Computed values

Calculations on TlCd (P4/nmm) with r²SCAN+rVV10 yield a unit-cell volume of 101.7 Å³, a number of formula units Z of 2 and a volume per atom of 25.43 Å³.
With PBEsol, we obtain for Ga2ZrGe (I4/mmm) a volume of the conventional unit cell of 135.6 Å³ and a number of formula units Z of 2.
Calculations on Hg5Cd5Se4S6 (P2) with r²SCAN+rVV10 yield a volume of the conventional unit cell (20 atoms) of 532.0 Å³ and a volume per atom of 26.60 Å³.
Calculations on Ga2ZnRuNi2 (P-3m1) with r²SCAN yield a unit-cell volume of 74.40 Å³, a number of atoms in the cell of 6 and a volume per atom of 12.40 Å³.
With GFN1-xTB (tight binding), we obtain for TiSSe (P-6m2) (remark: doubtful: it relaxed to a cell whose proportions differ from the given one's by over 8%) a volume of the unit cell of 108.1 Å³, a number of formula units Z of 2 and a volume per atom of 18.02 Å³.
Calculations on ordered BeS0.5Te0.5 (I-42d) with PBEsol yield a unit cell volume of 283.7 Å³, a number of atoms in the cell of 16 and a volume per atom of 17.73 Å³.
Calculations on Cs2Hg2PtBr8 (C2/m) with r²SCAN+rVV10 yield a cell volume V of 860.6 Å³, a number of atoms in the cell of 26 and a volume per atom of 33.10 Å³.
Calculations on MoTiN2 (P-3m1) with rSCAN yield a unit cell volume of 39.03 Å³ and a number of formula units Z of 1.
Calculations on Sr2MgMoO6 (I4/m) with r²SCAN+rVV10 yield a unit-cell volume of 243.4 Å³, a number of atoms in the cell of 20 and a volume per atom of 12.17 Å³.
With r²SCAN+SOC, we obtain for Ta6CN5 (P-6m2) a conventional cell volume (Z = 1) of 130.3 Å³ and a volume per atom of 10.86 Å³.
Calculations on Hg2Nb3B4 (P-3m1) with r²SCAN yield a cell volume V (Z = 1) of 116.6 Å³.
Calculations on Cu7Fe (Fm-3m) with r²SCAN+rVV10 (remark: not the ground state) yield a cell volume of 367.3 Å³, a number of atoms in the cell of 32 and a volume per atom of 11.48 Å³.
Calculations on Ni6Hf2B (Fm-3m) with r²SCAN yield a unit cell volume of 432.1 Å³ and a number of atoms in the cell of 36.
With PBEsol, we obtain for Ti2Ta2CN (P-3m1) a cell volume of 77.24 Å³ and a number of formula units Z of 1.
With r²SCAN, we obtain for Y2CaH4O2 (I4/mmm) a unit cell volume of 237.6 Å³ and a number of formula units Z of 2.
Calculations on Sn3CdZn2Sr3Ba3 (Imm2) with PBEsol yield a volume of the unit cell of 788.2 Å³ and a number of atoms in the cell of 24.
With r²SCAN, we obtain for Ta2Ti3CN4 (P-6m2) (remark: doubtful) a volume of the unit cell (Z = 1) of 103.7 Å³ and a volume per atom of 10.37 Å³.
With PET-OMat (a learned potential that was trained on PBE), at its own relaxed structure and not DFT's, we obtain for HgSO4 (mercuric sulfate) (Pmn2_1) a unit cell volume (12 atoms) of 163.9 Å³.
Calculations on GaZnF5 (Immm) with PBEsol yield a conventional cell volume of 179.4 Å³, a number of atoms in the cell of 14 and a volume per atom of 12.81 Å³.
Calculations on CrMoSb4 (P2/m) with PET-OMat-S (machine-learned potential) yield a unit cell volume (6 atoms) of 140.3 Å³.
Calculations on Hf4Ru7As6 (Im-3m) with r²SCAN yield a unit cell volume (34 atoms) of 532.1 Å³ and a volume per atom of 15.65 Å³.
Calculations on RuV2 (P-3m1) with r²SCAN yield a volume of the conventional unit cell of 79.14 Å³ and a number of atoms in the cell of 6.
Calculations on Ti2HfTe3H6 (Cm) with PBEsol yield a unit cell volume (Z = 2) of 293.9 Å³.
With MACE-MPA-0 (machine-learned potential), we obtain for GaIn5Se8 (I-4) a cell volume V of 779.1 Å³, a number of formula units Z of 2 and a volume per atom of 27.83 Å³.
With PBE, we obtain for LiIO3 (P63) a unit cell volume (10 atoms) of 139.4 Å³.
With PBEsol, we obtain for IrCu (P-3m1) a cell volume of 52.07 Å³ and a number of atoms in the cell of 4.
Calculations on Cu4CaSr (Imm2) with PBEsol yield a cell volume V of 225.7 Å³, a number of formula units Z of 2 and a volume per atom of 18.81 Å³.
Calculations on HfOSe (P4/nmm) with MS0 yield a unit cell volume (Z = 2) of 86.69 Å³.
With PBE, we obtain for SnSi2O6 (C2) a volume of the conventional unit cell of 267.4 Å³ and a number of formula units Z of 2.
With PBE, we obtain for Fe2KAs2 (I4/mmm) a conventional cell volume of 198.6 Å³, a number of formula units Z of 2 and a volume per atom of 19.86 Å³.
With PBEsol, we obtain for CdZnSe2 (P3m1) a unit cell volume of 100.6 Å³ and a number of formula units Z of 1.
With SevenNet-l3i5 (machine-learned potential), we obtain for AlAuTa (P6_3/mmc) a unit cell volume (6 atoms) of 100.8 Å³.